Simulation summary

CaAl2Se4 [I422, tetragonal] by r²SCAN+rVV10 -> unit-cell volume (14 atoms) 348.3 Å³